DFT results

[r2SCAN with spin–orbit coupling] trigonal AuMgLaP2 (P3m1) (remark: The undoped crystal's own electrons and holes change the coefficient by 10 μV/K or more up to 10¹⁸ per cm³ at 600 K and up to 10¹⁹ at 900 K, and the second set's often at heavier doping and lower temperature too. Those values hang on the gap, and on giving electrons and holes the same relaxation time. r2SCAN usually makes a gap too narrow. HSE06 gives these bands a gap of 0.81 eV): intrinsic conductivity normalised by the relaxation time τ at 300 K = 4.9e-05 ×10¹⁸ per Ω m s, intrinsic conductivity normalised by the relaxation time τ at 600 K = 0.033 ×10¹⁸ per Ω m s, intrinsic conductivity normalised by the relaxation time τ at 900 K = 0.37 ×10¹⁸ per Ω m s
[r2SCAN+rVV10] tetragonal MgFrSb (P4/nmm): occupation n_5s per Sb atom = 1.8, band center ε_5s − E_VBM of occupied Sb states = -8.32 eV, occupation n_5p per Sb atom = 4.9, band center ε_5p − E_VBM of occupied Sb states = -1.38 eV
[r2SCAN] tetragonal In6Pd4Ba (I-42m): real part ε_1 of the complex permittivity for 633 nm light = -0.25, imaginary dielectric function ε_2(633 nm) = 28
[r2SCAN] (100)-oriented tetragonal CuRhMg4 surface (I422), terminated by a half layer of RhCu over 2 Mg: surface relaxation Δz of the outer Rh atoms (relative to the slab center, outward positive) = -0.21 Å, surface relaxation Δz of the outer Cu atoms (relative to the slab center, outward positive) = -0.08 Å
[r2SCAN] rhombohedral Y8As4P3S (R-3m): mean Bader basin volume V_Bader of Y = 15.3 Å3, mean Bader basin volume V_Bader of As = 32.9 Å3, mean Bader basin volume V_Bader of P = 31.4 Å3, mean Bader basin volume V_Bader of S = 28.9 Å3
[r2SCAN] rutile SnO2 (P42/mnm): rate of change of the band gap with pressure = 53.3 meV/GPa, calculated band gap volume deformation potential = -10.8 eV, calculated a_V (lowest direct gap) = -10.8 eV, bulk modulus = 203 GPa [experiment: bulk modulus 205 GPa]
[r2SCAN with spin–orbit coupling] hexagonal InMgY (P-62m) (remark: The undoped crystal's own electrons and holes change the coefficient by 10 μV/K or more up to 10²⁰ per cm³ at 300 K, up to 10²¹ at 600 K and up to 10²¹ at 900 K, and the second set's often at heavier doping and lower temperature too. Those values, of which some even have their sign reversed, hang on the overlap, and on giving electrons and holes the same relaxation time. r2SCAN can close a real gap. HSE06 gives these bands no gap): undoped Seebeck coefficient at 300 K = -14 μV/K, undoped Seebeck coefficient at 600 K = -24 μV/K, undoped Seebeck coefficient at 900 K = -24 μV/K
[Boltzmann equation in r2SCAN] rhombohedral Mg2Cu3SbO6 (R-3c): relative coherence contribution to the lattice thermal conductivity at 300 K (BTE, r2SCAN) = 3.05 %, lattice thermal conductivity anisotropy κ_max/κ_min at 300 K (r2SCAN) = 1.2, smallest principal value of the lattice thermal conductivity tensor at 300 K calculated with the r²SCAN functional = 13.46 W/(m·K), r2SCAN average phonon linewidth-to-frequency ratio at 300 K = 1.1 %, average lattice thermal conductivity at 300 K from the Boltzmann transport equation with r2SCAN = 14.27 W/(m·K)
[r2SCAN+rVV10] triclinic C10H9BrO5 (P-1): splitting of the top two valence bands = 0.07 eV
[r2SCAN] tetragonal NpYLi2F8 (I-4): energy separation to the next valence band of the same spin = 0.03 eV
[r2SCAN-L] Cu2GeS2Te (Imm2), -1% uniaxial strain along [010]: elastic strain energy = -0.605 meV atom⁻¹, tension-positive uniaxial stress = -0.982 GPa
[r2SCAN with HSE06 band edges] cubic BN (F-43m), H at an interstitial site, in the growth that favours it most: formation energy (E_F = E_g/2) = 4.92 eV
[rev-vdW-DF2] monoclinic ordered NiSe1.5S0.5 (C2/m), -0.75% biaxial strain in the (010) plane: electronic DOS in a window of about ±0.4 eV centered on the Fermi energy = 0.500 states/eV per atom, elastic strain energy = 0.931 meV atom⁻¹, ⟨σ_∥⟩ (tension positive) = -1.032 GPa
[r2SCAN, against HSE06's band edges] Sr7V4Te12O41 (P-1), Cr on Te's site: donor transition level below the conduction band minimum = 2.41 eV, acceptor ionisation energy (E_A − E_V) = 2.27 eV, depth of the defect's deepest level from the nearer band edge = 1.72 eV
[r2SCAN] tetragonal ordered SrPt2Ga0.5Al1.5 (P-4m2): plasma energy = 4.92 eV, Fermi-surface rms average of v_F = 6.35 ×10⁵ m/s, figure of merit ρ_0λ = 13.7 ×10⁻¹⁶ Ω m², ω_p,min = 3.35 eV, Drude plasma energy (maximum over directions) = 5.54 eV, figure of merit ρλ along the optimal transport axis = 10.7 ×10⁻¹⁶ Ω m²
[r2SCAN] Ca2ZnGa2 (C2/m): ħω_p (intraband, unscreened) = 3.69 eV, minimum unscreened plasma energy over polarizations = 3.04 eV, lowest-energy plasmon = 12.51 eV, −ε_1/ε_2 at 633 nm = 0.26, fraction of incident sunlight absorbed by an opaque specimen = 41 %, visible light transmission (VLT) through a 10 nm film = 27 %
[r2SCAN] tetragonal Pt3RuY2Si4 (P-4m2): main component V_zz of the EFG tensor at Y = 2.75 ×10²¹ V/m², η of the EFG at Y = 0.40, η of the EFG at Ru = 0.00
[rev-vdW-DF2] TaRhCoZn (I-4m2), (100) surface, 8.0 Å film: workfunction = 4.8 eV
[r2SCAN] CuZn2Ga (Pmm2): mass density = 7.926 g cm⁻³, nearest-neighbor distance averaged over all atoms = 2.610 Å, unit-cell parameter a = 2.762 Å, b lattice parameter = 4.155 Å, c-axis lattice parameter = 4.821 Å, average Ga-site bond length (12 nearest neighbors) = 2.703 Å
[r2SCAN] rhombohedral AlCr4 (R-3m): ΔH_f = -0.1 eV/atom
[r2SCAN] Pd5InAl2 (I4/mmm): elastic stiffness constant C11 = 218 GPa, elastic stiffness constant C12 = 123 GPa, elastic stiffness constant C13 = 140 GPa, elastic stiffness constant C33 = 187 GPa, elastic stiffness constant C44 = 67.9 GPa, elastic stiffness constant C66 = 55.0 GPa
[r2SCAN] orthorhombic Sn3PtSr2 (Fmmm): product of resistivity and electron mean free path along the least favourable axis = 50.2 ×10⁻¹⁶ Ω m²
[r2SCAN+rVV10] tetragonal Y5GeBi4 (I4/m): shear modulus μ = 31.9 GPa, E-modulus = 81.6 GPa, transverse contraction ratio = 0.28, mass density = 7.51 g cm⁻³, bulk modulus = 62.1 GPa, elastic anisotropy (universal index) = 1.9
[LDA (VWN)] tetragonal SnPt4Sc5 (P4/mmm), +2.4% uniaxial strain along [100], other dimensions held: calculated electronic band gap = 0.0 eV